According to r²SCAN with HSE06's shift, amorphous Al71Hf29 oxynitride with 6% N (remark: a learned potential made the glass) has a calculated E_Tauc of 5.397 eV and a refractive index at 633 nm of 1.857.
At the r²SCAN with HSE06's shift level, a-Hf0.27Al0.26Ti0.24Si0.23O1.87 (remark: a learned potential made the glass) shows a calculated E_Tauc of 4.36 eV and a refractive index at 633 nm of 1.924.
At the r²SCAN with HSE06's shift level, amorphous silicon calcium oxynitride (Ca/(Si+Ca) = 0.25, N/(N+O) = 0.32) (remark: a learned potential made the glass) shows a calculated E_Tauc of 5.479 eV and a refractive index at 633 nm of 1.725.
According to r²SCAN with HSE06's shift, a-Ta0.59Ge0.21Hf0.2O2.29 (remark: a learned potential made the glass) has a calculated E_Tauc of 4.903 eV and a refractive index at 633 nm of 1.981.
According to r²SCAN with HSE06's shift, a-Hf0.5Y0.31Zr0.19O1.85 (remark: a learned potential made the glass) has a calculated E_Tauc of 5.388 eV and a refractive index at 633 nm of 2.079.
At the r²SCAN with HSE06's shift level, a-Ta0.92Nb0.08O2.5 (remark: a learned potential made the glass) shows a calculated E_Tauc of 4.553 eV and a refractive index at 633 nm of 2.102.
At the r²SCAN with HSE06's shift level, a-Ga0.2As0.22Se0.36S0.22 (remark: a learned potential made the glass; this method failed a lab check: Tauc gap, between like materials) shows a calculated E_Tauc of 1.59 eV.
According to r²SCAN with HSE06's shift, amorphous hafnium zirconium strontium oxynitride (Zr/(Hf+Zr+Sr) = 0.33, Sr/(Hf+Zr+Sr) = 0.3, N/(N+O) = 0.41) (remark: a learned potential made the glass) has a calculated E_Tauc of 3.305 eV and a refractive index at 633 nm of 2.276.